DFT results

Task: estimate the r2SCAN result for Li4Sn3O8 [R-3m, rhombohedral].
Answer: energy above the ground-state hull 56 meV/atom, cohesive energy per atom 4.55 eV atom⁻¹, crystallographic density D_x 5.00 g cm⁻³ and formation energy per atom including spin-orbit coupling -1.962 eV atom⁻¹

Task: estimate the r2SCAN result for CaZn2F6 [C2/m, monoclinic].
Answer: energy above the ground-state hull 37 meV/atom, cohesive energy per atom 4.25 eV atom⁻¹ and crystallographic density D_x 3.88 g cm⁻³